DFT results

- Nb7As4 [C2/m]: PBEsol plasma energy 2.5 eV, root mean square Fermi speed 0.26 ×10⁶ m/s, states of both spins at Fermi level 0.58 per eV per atom, electron phonon coupling lambda 0.58, transport electron phonon coupling 0.58, phonon energy below which half of the transport coupling lies 16 meV
- Ag1 Al2 Y1 [Cmcm]: r²SCAN width of the hyperbolic range of photon energy 0.00 eV, chroma C* 3, lightness L* 80, redness a* 0.00, yellowness b* 3, least plasma energy over polarisations 3.45 eV
- La2AuGa3Al4 [P-4m2]: r²SCAN reflectance (450 nm) 57 %, reflectance (550 nm) 60 %, reflectance (633 nm) 61 %, reflectance (650 nm) 61 %
- Bi1 Ga1 O3 [P4mm]: r²SCAN powder d 6.09 pm/V, largest d with pump and harmonic polarised alike 7.22 pm/V, Miller ratio 0.075 pm/V
- Hf3 O8 Si1 [P-43m]: r²SCAN net magnetic moment 0.0 μB per atom
- Be2 Te3 Zn1 [Cc], neutral Be vacancy defect (site 2 of 2), 36-atom cell: r²SCAN (remark: doubtful: the moment doesn't fit the electron count, so bands are partly filled on this k-mesh) net spin moment of the cell 1.222 μB, largest spin moment on one atom 0.115 μB
- AgIn6Sb [P4/mmm]: MACE-MPA-0 (machine-learned potential) (remark: doubtful: it relaxed to a cell whose proportions differ from the given one's by over 8%) bulk modulus 38 GPa
- Cr1 Pt12 Ti3 [P4/mmm]: r²SCAN calculated band gap 0.0 eV
- Au2InSn3 [Ibam]: r²SCAN unscreened plasma energy of free electrons 5.56 eV, least unscreened plasma energy over polarisations 5.30 eV, lowest plasmon 11.93 eV, plasmonic quality −ε1/ε2 at 633 nm 0.88, sunlight absorbed by an opaque piece 25 %, daylight through a 10 nm film 21 %
- In1 O1 Sc3 [Cmcm]: r²SCAN interband ε2 (0.5 eV) 30, interband ε2 (0.75 eV) 20, interband ε2 (1 eV) 19, interband ε2 (1.25 eV) 17, interband ε2 (1.5 eV) 16, interband ε2 (2 eV) 13
- beta-lead(IV) oxide [P42/mnm]: r2SCAN+SOC (remark: The undoped crystal's own electrons and holes change the coefficient by 10 μV/K or more up to 10²⁰ per cm³ at 300 K, up to 10²¹ at 600 K and up to 10²¹ at 900 K, and the second set's often at heavier doping and lower temperature too. Those values, of which some even have their sign reversed, hang on the overlap, and on giving electrons and holes the same relaxation time. r2SCAN can close a real gap) undoped conductivity over relaxation time (300 K) 9.4 ×10¹⁸ per Ω m s, undoped conductivity over relaxation time (600 K) 16 ×10¹⁸ per Ω m s, undoped conductivity over relaxation time (900 K) 21 ×10¹⁸ per Ω m s
- LiNb6Cl19 [Pmma], F on Cl's site, site 2f at 0.25 0.5 0.58, in the growth that favours it most: r2SCAN+rVV10 with HSE06 band edges formation energy with Fermi level in mid gap 0.56 eV
- Na1 P1 Pd1 S4 [I4/mcm], at 300 K: r²SCAN median speed (heat carriers along the best direction) 3.6 km/s, median lifetime (heat carriers along the best direction) 2.1 ps
- Ag1 Pt1 [P-3m1]: r²SCAN resistivity times mean free path, ρλ (in the basal plane) 6.997 10⁻¹⁶ Ω m², resistivity times mean free path, ρλ (along c) 16.23 10⁻¹⁶ Ω m²
- Fm-3m Cu(110)/P3121 GeO2(10-11) stack: r2SCAN+rVV10 shortest distance across 2.02 Å, interface dipole -0.868 eV
- hexagonal vanadium diboride: r²SCAN resistivity at 300 K 8 μΩ cm [experiment: resistivity 23 μΩ cm (298 K)]
- Al2 Ga1 La2 [C2/m]: r²SCAN permittivity at 633 nm (ε1) 2.6, permittivity at 633 nm (ε2) 20
- barium trisulfide [P-421m], P substitutional on S, site 2c at 0 0.5 0.21: r2SCAN+rVV10 with HSE06 band edges zero phonon line (electron capture at charge 0) 1.42 eV, relaxation energy (electron capture at charge 0) 0.51 eV, mean phonon energy (electron capture at charge 0) 32 meV, lower bound on the Huang Rhys factor (electron capture at charge 0) 15.7, classical barrier to nonradiative capture (electron capture at charge 0) 0.41 eV, emission peak if radiative (electron capture at charge 0) 0.91 eV
- Sc2NiAl4Si2 [I4/mmm]: r2SCAN+rVV10 calculated band gap 0.0 eV
- Mg2 Pd1 Sr1 [Cmcm]: r²SCAN superconducting temperature at other mu star (0.10) 0.00 K, superconducting temperature at other mu star (0.16) 0.00 K
- Ge3 O8 Si1 [P3221], Ge interstitial: r2SCAN with HSE06 band edges (remark: further charges may be stable) transition level above valence band (+4/+3) 0.98 eV, transition level below conduction band (+4/+3) 4.87 eV, transition level above valence band (+3/+2) 1.08 eV, transition level below conduction band (+3/+2) 4.77 eV, transition level above valence band (+2/0) 3.24 eV, transition level below conduction band (+2/0) 2.61 eV
- Cl8 Fe2 K3 [P-1]: r2SCAN+U+rVV10 net magnetic moment 0.0 μB per atom
- C1 Ga2 V3 [P4132]: r²SCAN nearest neighbours (V–C) 2.06 Å, nearest neighbours (Ga–Ga) 2.45 Å
- Al1 In1 Sb2 [I-42d]: r²SCAN lattice thermal conductivity in its best direction at 300 K by the Boltzmann equation in r2SCAN 15.91 W/(m K)
- amorphous O-Sc (40 at.% Sc, balance O), Al substitutional on Sc, mean over sites, Fermi level at the valence band's top, against fcc Al and hcp Sc: r²SCAN (remark: the same calculation in HSE06 failed its lab check; a learned potential made the glass) formation energy (charge +1) 1.46 eV, formation energy (charge 0) 1.77 eV, formation energy (charge -1) 5.90 eV
- Cd1 Mg1 Se2 [R3m], F substitutional on Se, site 3a at 0 0 0.37: r2SCAN+rVV10 with HSE06 band edges unpaired electrons (charge +1) 0.00, unpaired electrons (charge 0) 1, unpaired electrons (charge -1) 0.00
- amorphous Al2SiO5, interstitial N, mean over sites: HSE06 (remark: this method failed its lab check; a learned potential made the glass; HSE06 spreads holes too much in silica) effective correlation energy U (charge 0) 1.14 eV, effective correlation energy U (charge -1) 0.40 eV
- B2 F2 O3 Sn1 [P31m]: rVV10 elastic constant C13 21.16 GPa, elastic constant C33 76.45 GPa, elastic constant C44 30.44 GPa, Poisson's ratio (Hill average) 0.212
- HfNI on SnSe2: r2SCAN+rVV10 with HSE06 band edges electron barrier from the lower sheet into the upper 1.19 eV
- Al1 Hf1 Ir2 [I4/mmm]: r²SCAN field gradient's asymmetry (Hf) 0.00, field gradient Vzz (Al) 0.40 ×10²¹ V/m², field gradient's asymmetry (Al) 0.00
- BaSmCuO2(BO3) [P4bm]: r2SCAN+U (remark: 4f levels left out) energy above hull 0.0 meV/atom, density 6.53 g/cm³, net moment without 4f moments 0.00 μB per formula unit
- wurtzite gallium(III) nitride [P63mc], defect pair of a Mn substitutional on Ga and a Ca substitutional on Ga: HSE06 binding energy (positive if they attract) (Fermi level at the valence band's top) 0.75 eV, binding energy (positive if they attract) (Fermi level at mid-gap) 0.37 eV, binding energy (positive if they attract) (Fermi level at the conduction band's bottom) -0.46 eV, binding energy (positive if they attract) (between neutral defects) 1.23 eV